Computed values

crystal	space group	functional	result
orthorhombic intermetallic NbWAl	Cmcm, orthorhombic	r2SCAN+SOC	conventional cell volume (12 atoms) 195.6 Å³
tetragonal hafnium tin oxide HfSnO4	I41/amd, tetragonal	DFT (PBEsol)	cell volume 308.2 Å³; number of atoms in the cell 24
orthorhombic thallium lead vanadium oxide TlPbVO4	Ama2, orthorhombic	r2SCAN meta-GGA	unit cell volume (Z = 4) 514.1 Å³
monoclinic zirconium diselenide	P21/c, monoclinic	DFT-LDA	unit cell volume 266.5 Å³; number of formula units Z 4
orthorhombic intermetallic Pt6Zn5Ga	Immm, orthorhombic	r2SCAN meta-GGA	unit cell volume 341.5 Å³; number of formula units Z 2; volume per atom 14.23 Å³
hexagonal TiHfCAs	P-6m2, hexagonal	HSE06 hybrid DFT	cell volume (8 atoms) 115.5 Å³
orthorhombic WIn2SbO8	Cmmm, orthorhombic	r2SCAN meta-GGA	unit cell volume (Z = 2) 296.2 Å³
cubic antiperovskite Sr3PbO	-	MACE-MPA-0 (machine-learned potential)	cell volume V 139.8 Å³; number of formula units Z 1